Computed values

When YPt2Ag (space group P4/mmm) is calculated with r2SCAN, the imaginary dielectric function ε2 (interband only) at 3 eV is 14 and the imaginary dielectric function ε2 (interband only) at 5 eV is 9.0.
When ordered Mg1.5Zn0.5Ag3 (space group P2_1/m) is calculated with r2SCAN, the dNN(Ag–Zn) is 2.69 Å, the dNN(Mg–Ag) is 2.76 Å and the closest Ag–Ag contact distance is 2.82 Å.
When ordered Cs0.5Li0.5Cl (space group P4/nmm) is calculated with r2SCAN+rVV10, the principal component of the electric field gradient at the cesium site is 3.85 ×10²¹ V/m², the quadrupole asymmetry parameter for cesium is 0.00, the Cs quadrupolar coupling constant CQ (absolute value) is 0.319 MHz, the highest zero-field quadrupole resonance frequency of the Cs nuclei is 0.068 MHz, the principal component of the electric field gradient at the lithium site is -0.006 ×10²¹ V/m² and the quadrupole asymmetry parameter for lithium is 0.00.
We ran r2SCAN on Cd4SnSSe4 (space group R3m) and found that its calculated band gap Eg is 0.00 eV.